Computed values

| compound | symmetry | method | remark | E_mix (ref. BiInO3 and BiInS3, both R-3) [meV atom⁻¹] |
|---|---|---|---|---|
| Bi2In2SO5 | P1 | rev-vdW-DF2 | doubtful: it includes the strain energy of another functional's geometry | 49.40 |